Calculations on the tetragonal LaCuOS(001)/rhombohedral Ba3P2O8(0001) interface with r2SCAN+rVV10 with HSE06 band edges yield a valence band offset of LaCuOS with respect to Ba3P2O8 of 2.48 eV and a conduction band offset of LaCuOS with respect to Ba3P2O8 of -1.72 eV.

With r2SCAN+rVV10, we obtain for Cl6NaO2Re2 in Immm a spectral width of the hyperbolic regime of 2.02 eV and a mean imaginary part of the interband dielectric function from 800 to 2500 nm of 1.0.